DFT results

HoS$_4$SiTl in P2$_1$/m by r2SCAN+rVV10 → average Bader volume per Tl atom 30.1 Å3, average Bader volume per Ho atom 15.4 Å3, average Bader volume per Si atom 5.3 Å3, average Bader volume per S atom 29.0 Å3
Ca$_2$IrPd$_3$Sn$_4$ in P$\bar{4}$m2 by r2SCAN → average Bader volume per Ca atom 14.8 Å3, average Bader volume per Ir atom 25.9 Å3, average Bader volume per Pd atom 23.8 Å3, average Bader volume per Sn atom 22.9 Å3
BaCuO$_7$Te$_2$ in Ama2 by r2SCAN → average Bader volume per Ba atom 23.9 Å3, average Bader volume per Cu atom 10.6 Å3, average Bader volume per Te atom 12.9 Å3, average Bader volume per O atom 13.5 Å3
CuSbTe$_2$ in Pna2$_1$ by r2SCAN+rVV10 → average Bader volume per Cu atom 16.3 Å3, average Bader volume per Sb atom 30.1 Å3, average Bader volume per Te atom 36.3 Å3
K3PuSb2Te6 in C2/m by r2SCAN+rVV10 → average Bader volume per K atom 22.7 Å3, average Bader volume per Pu atom 23.7 Å3, average Bader volume per Sb atom 25.3 Å3, average Bader volume per Te atom 47.6 Å3
C$_2$CuGaV$_4$ in P$\bar{6}$m2 by r2SCAN → average Bader volume per V atom 9.4 Å3, average Bader volume per Cu atom 16.3 Å3, average Bader volume per Ga atom 17.6 Å3, average Bader volume per C atom 10.3 Å3
AuCs$_2$Cu$_2$I$_6$ in C2/m by r2SCAN+rVV10 → average Bader volume per Cs atom 39.5 Å3, average Bader volume per Cu atom 16.7 Å3, average Bader volume per Au atom 26.4 Å3, average Bader volume per I atom 45.3 Å3
GaMn$_4$V in C2/m by r2SCAN → average Bader volume per V atom 12.5 Å3, average Bader volume per Mn atom 14.1 Å3, average Bader volume per Ga atom 17.0 Å3
Ag$_2$O$_4$P in P$\bar{1}$ by r2SCAN → average Bader volume per Ag atom 18.2 Å3, average Bader volume per P atom 2.9 Å3, average Bader volume per O atom 13.8 Å3
ordered TiTa$_{0.5}$Nb$_{0.5}$C$_2$ in P2/m by r2SCAN → average Bader volume per Ti atom 7.9 Å3, average Bader volume per Ta atom 10.6 Å3, average Bader volume per Nb atom 10.6 Å3, average Bader volume per C atom 12.1 Å3
Na$_2$NbS$_3$ in P$\bar{1}$ by r2SCAN → average Bader volume per Na atom 8.8 Å3, average Bader volume per Nb atom 13.1 Å3, average Bader volume per S atom 29.3 Å3
Au$_3$Cs$_4$K$_3$O$_2$ in Immm by r2SCAN → average Bader volume per Cs atom 39.1 Å3, average Bader volume per K atom 23.4 Å3, average Bader volume per Au atom 52.8 Å3, average Bader volume per O atom 20.4 Å3
Cl$_8$FeLi$_6$ in I4/mmm by r2SCAN+U → average Bader volume per Li atom 3.6 Å3, average Bader volume per Fe atom 10.7 Å3, average Bader volume per Cl atom 29.6 Å3
ordered Sr$_2$Ge$_{0.5}$Si$_{0.5}$ in R$\bar{3}$m by r2SCAN → average Bader volume per Sr atom 24.6 Å3, average Bader volume per Ge atom 62.2 Å3, average Bader volume per Si atom 62.0 Å3
BaCuGaZn in R3m by r2SCAN → average Bader volume per Ba atom 31.5 Å3, average Bader volume per Cu atom 19.2 Å3, average Bader volume per Zn atom 19.9 Å3, average Bader volume per Ga atom 23.8 Å3
IrTe$_6$V$_2$ in C2/m by r2SCAN → average Bader volume per Ir atom 20.6 Å3, average Bader volume per V atom 11.8 Å3, average Bader volume per Te atom 30.0 Å3
ordered SnTa$_{0.5}$Nb$_{0.5}$S$_2$ in P$\bar{6}$m2 by r2SCAN → average Bader volume per Sn atom 27.4 Å3, average Bader volume per Ta atom 13.1 Å3, average Bader volume per Nb atom 13.1 Å3, average Bader volume per S atom 21.9 Å3
Cu$_6$HfSc$_5$ in Cmmm by r2SCAN → average Bader volume per Sc atom 11.6 Å3, average Bader volume per Hf atom 15.5 Å3, average Bader volume per Cu atom 21.6 Å3
Cl$_9$CsW$_3$ in P$\bar{3}$ by r2SCAN+U+rVV10 → average Bader volume per Cs atom 36.2 Å3, average Bader volume per W atom 14.7 Å3, average Bader volume per Cl atom 27.2 Å3
C16H6O8Zn2 in C2/c by r2SCAN+rVV10 → average Bader volume per Zn atom 11.2 Å3, average Bader volume per H atom 6.7 Å3, average Bader volume per C atom 9.3 Å3, average Bader volume per O atom 16.5 Å3
CoV$_2$O$_6$·4H$_2$O in C2/c by r2SCAN+U → average Bader volume per Co atom 9.1 Å3, average Bader volume per V atom 7.2 Å3, average Bader volume per O atom 16.5 Å3, average Bader volume per H atom 2.0 Å3
Bi2NiTcO6 in P21/c by r2SCAN+U → average Bader volume per Bi atom 16.4 Å3, average Bader volume per Ni atom 8.9 Å3, average Bader volume per Tc atom 10.4 Å3, average Bader volume per O atom 11.8 Å3
CuI$_{10}$Sc$_6$ in P$\bar{1}$ by r2SCAN+rVV10 → average Bader volume per Cu atom 30.7 Å3, average Bader volume per Sc atom 12.4 Å3, average Bader volume per I atom 43.6 Å3
SrAg3In6 in P21/m by r2SCAN → average Bader volume per Sr atom 19.5 Å3, average Bader volume per Ag atom 23.5 Å3, average Bader volume per In atom 25.0 Å3